DFT results

YAu3Zn9 (C2/m) was studied in r²SCAN, where its states at the Fermi level per eV per atom of its element (Y 4d) equals 1.24, its states at the Fermi level per eV per atom of its element (Au 5d) equals 0.093 and its states at the Fermi level per eV per atom of its element (Zn 3d) equals 0.007.